Computed values

Task: estimate the r2SCAN with HSE06 band edges result for a P self-interstitial in monoclinic Ga2P4Sr3 [C2/c, monoclinic].
Answer: unpaired electrons (charge +1) 0.00, unpaired electrons (charge 0) 1 and unpaired electrons (charge -1) 0.00

Task: estimate the r2SCAN+U result for Mn2Ge3O8 [C2/m].
Answer: shear modulus 57.0 GPa, Young's modulus 153 GPa, Poisson ratio 0.35, density 5.43 g/cm³, hydrostatic bulk modulus 161 GPa and universal anisotropy index 3.5

Q: What does r2SCAN give for an amorphous SiO2/HfO2 stack with an oxide layer whose cations are 75% barium and 25% tantalum (remark: a learned potential made the glass)?
A: The threshold shift is -1.09 V, the added thickness is 3.19 Å and the energy per cation from its crystalline oxide is -1.32 eV.

Task: estimate the r2SCAN with HSE06 band edges result for a Cl dopant on a S site in cubic MgS [F-43m, cubic] (under the most favorable growth conditions for the defect) (remark: further charges may be stable).
Answer: formation energy with Fermi level in mid gap -0.30 eV

Q: What does r2SCAN give for tetragonal GaHfIr2 [I4/mmm, tetragonal] (-0.8% biaxial strain parallel to (001))?
A: The lattice constant a is 4.155 Å, the lattice constant c is 7.162 Å, the density is 16.99 g/cm³, the mean distance to the nearest neighbour is 2.743 Å, the shortest distance from Hf to its first shell of neighbours is 2.743 Å and the longest distance from Hf to its first shell of neighbours is 2.938 Å.

Q: What does HSE06 give for trigonal Cl3I4Ta3Te [P3m1, trigonal]?
A: The theoretical band gap is 1.5 eV.

Task: estimate the r2SCAN+rVV10 result for bcc W(110) on top of cubic ZnS(110) (remark: this method failed a lab check: work of separation).
Answer: work of separation 2.10 J/m²

Task: estimate the r2SCAN result for orthorhombic Ge4La3Pd4 [Immm, orthorhombic].
Answer: highest phonon energy 28 meV

Task: estimate the r2SCAN result for W3Rh5 [Amm2].
Answer: reflectance (450 nm) 63 %, reflectance (550 nm) 61 %, reflectance (633 nm) 62 % and reflectance (650 nm) 62 %

Q: What does r2SCAN give for trigonal CIn2NY4 [P-3m1, trigonal]?
A: The nearest neighbours (Y–N) is 2.46 Å, the nearest neighbours (Y–C) is 2.47 Å and the nearest neighbours (Y–In) is 3.32 Å.

Task: estimate the r2SCAN+rVV10 result for V5Si3(101) on top of Ti6O(10-10).
Answer: work of separation 4.54 J/m², shortest distance across 2.46 Å and contact potential 1.05 eV

Task: estimate the HSE06+SOC result for holes in orthorhombic BaF4Mg [Cmcm, orthorhombic] (remark: The holes are so heavy that they may hop rather than move in bands, which the calculation assumes).
Answer: Seebeck coefficient at 900 K (doping 1e+18 per cm³) 930 μV/K, Seebeck coefficient at 900 K (doping 1e+19 per cm³) 732 μV/K, Seebeck coefficient at 900 K (doping 1e+20 per cm³) 534 μV/K and Seebeck coefficient at 900 K (doping 1e+21 per cm³) 337 μV/K